Computed values

We ran r2SCAN on MgTiZn₂ in P4/mmm and found that its log-log slope of magnetic moment versus volume is 8.28 and its bulk modulus of elasticity is 87.9 GPa. When orthorhombic perovskite CaOsO₃ is calculated with r2SCAN, the log-log slope of magnetic moment versus volume is 0.38 and the bulk modulus of elasticity is 197 GPa. We ran r2SCAN on V₅Fe₆Ni in Immm and found that its log-log slope of magnetic moment versus volume is 1.79 and its bulk modulus of elasticity is 136 GPa. We ran r2SCAN on MnRuZn₂ in I4/mmm and found that its log-log slope of magnetic moment versus volume is 0.55 and its bulk modulus of elasticity is 148 GPa. We ran r2SCAN+rVV10 on Ba3SrCu2 in C2/m and found that its log-log slope of magnetic moment versus volume is -0.45 and its bulk modulus of elasticity is 11.6 GPa. We ran r2SCAN+rVV10 on Fe₂Ga₂S₅ in P-3m1 and found that its log-log slope of magnetic moment versus volume is 0.12 and its bulk modulus of elasticity is 44.5 GPa. We ran r2SCAN on C15 GdIr₂ and found that its log-log slope of magnetic moment versus volume is 0.10 and its bulk modulus of elasticity is 208 GPa. When ZnFeO(PO₄) in Cc is calculated with r2SCAN+U, the log-log slope of magnetic moment versus volume is 0.09 and the bulk modulus of elasticity is 120 GPa. When Mn2Fe2Ni2GaAl in P-4m2 is calculated with r2SCAN, the log-log slope of magnetic moment versus volume is 1.02 and the bulk modulus of elasticity is 151 GPa. When Ba₃Sr₃NbO₈ in R-3m is calculated with r2SCAN, the log-log slope of magnetic moment versus volume is 4.17 and the bulk modulus of elasticity is 75.6 GPa. We ran r2SCAN on ZnMn₄Se₈ in F-43m and found that its log-log slope of magnetic moment versus volume is 0.60 and its bulk modulus of elasticity is 50.9 GPa. When MnPd6Pt in Fm-3m is calculated with r2SCAN, the log-log slope of magnetic moment versus volume is 0.52 and the bulk modulus of elasticity is 186 GPa.